DFT results

With r2SCAN, we obtain for a statistically disordered mixed crystal of Nb₃Si₁.₅Ga₀.₅ (P4/mbm, no. 127) a mean nearest neighbour distances (Nb–Si) of 2.66 Å, a mean nearest neighbour distances (Nb–Ga) of 2.70 Å, a mean nearest neighbour distances (Si–Si) of 2.42 Å, a mean nearest neighbour distances (Si–Ga) of 2.44 Å and a mean nearest neighbour distances (Ga–Ga) of 2.44 Å.